Simulation summary

Formula; Symmetry; Theory; Cohesive energy [eV per atom]; Fermi-level density of states [per eV per atom]; Bare electronic specific heat coefficient γ [mJ/(mol K²)]; Mass per unit volume [g/cc]; DFT+SOC formation energy [eV per atom]
monoclinic PuUSr2N4; P2/m; r2SCAN meta-GGA; 5.35; 0.21; 4.00; 8.91; -1.444
YbCu; Pnma; r2SCAN meta-GGA; 3.19; 0.81; 3.80; 9.13; -0.244